Simulation summary

Q: What does hybrid DFT (HSE06) give for La on Hf's site next to Sr on Hf's site in HfZrO4 in Pc (an ordered alloy)?
A: The binding energy E$_{b}$ for Fermi level in the middle of the gap (positive = bound) is -0.43 eV, the binding energy E$_{b}$ for Fermi level at the conduction band minimum (positive = bound) is -0.43 eV and the binding energy E$_{b}$ for neutral defects (positive = bound) is 0.21 eV.

Task: estimate the r2SCAN+rVV10 result for cotunnite (lead chloride).
Answer: E above hull 16 meV/atom, atomisation energy per atom 3.36 eV atom⁻¹, density ρ 5.89 g/cm³ and formation energy per atom including spin-orbit coupling -1.340 eV atom⁻¹
As measured, it has a cohesive energy of 797.8 kJ/mol (298.15 K, atomisation enthalpy at 298 K), a density of 5.8 g/cm³ (cotunnite, 298 K) and a formation enthalpy of -359.1 kJ/mol (C23, 298 K).